Calculated properties

At the r2SCAN level, orthorhombic Zn2IrTa [Pmmn, no. 59] shows a field gradient Vzz (Ta) of 18.1 ×10²¹ V/m², a field gradient's asymmetry (Ta) of 0.70, a quadrupole coupling size (Ta) of 1388 MHz, a highest NQR line (Ta) of 282 MHz, a field gradient Vzz (Zn) of 6.69 ×10²¹ V/m² and a field gradient's asymmetry (Zn) of 0.58.
At the r2SCAN level, CaRhIn [P-62m] shows a bulk modulus of 81 GPa.